CuGaP2Cl4 [Ccce] / r²SCAN+rVV10 / average net Bader charge per Cu atom: 0.55 e / average net Bader charge per Ga atom: 1.64 e / average net Bader charge per P atom: 0.07 e / average net Bader charge per Cl atom: -0.58 e
HfZr4Zn [P4/mmm] / DFT-r2SCAN / formation energy from the elements: -0.06 eV atom⁻¹
WS2 [P-6m2] / r²SCAN+rVV10 (remark: elastically unstable) / elastic modulus c11: 234 GPa / elastic modulus c12: 52.3 GPa / elastic modulus c13: 4.7 GPa / elastic modulus c33: 35.4 GPa / elastic modulus c44: -7.7 GPa
Sc3ZnN [Imma], (010) facet / DFT-r2SCAN / surface energy per unit area: 1.56 J/m²
Al2SiO5 [Pm] / DFT-r2SCAN / energy above the ground-state hull: 57 meV per atom / atomisation energy per atom: 6.41 eV atom⁻¹ / crystal density: 3.12 g/cm³; vs experiment: Al2SiO5 (β): density 3.25 g/cm³
Ag2SnTe3 [Cmc2_1] / r²SCAN+rVV10 / formation energy from the elements: -0.11 eV atom⁻¹
Cd2OS [Cmc2_1], conduction-band electrons / HSE06+SOC / Seebeck coefficient α for a doping density of 1e+18/cm³ at 900 K: -400 μV K⁻¹ / Seebeck coefficient α for a doping density of 1e+19/cm³ at 900 K: -213 μV K⁻¹ / Seebeck coefficient α for a doping density of 1e+20/cm³ at 900 K: -76 μV K⁻¹
BiMgO3 [R3], holes / r²SCAN+SOC (remark: The undoped crystal's own electrons and holes change the coefficient by 10 μV/K or more up to 10¹⁸ per cm³ at 900 K, and the second set's often at heavier doping and lower temperature too. Those values hang on the gap, and on giving electrons and holes the same relaxation time. r2SCAN usually makes a gap too narrow. HSE06 gives these bands a gap of 1.97 eV) / Seebeck coefficient α for a doping density of 1e+18/cm³ at 600 K: 757 μV K⁻¹ / Seebeck coefficient α for a doping density of 1e+19/cm³ at 600 K: 558 μV K⁻¹ / Seebeck coefficient α for a doping density of 1e+20/cm³ at 600 K: 360 μV K⁻¹ / Seebeck coefficient α for a doping density of 1e+21/cm³ at 600 K: 164 μV K⁻¹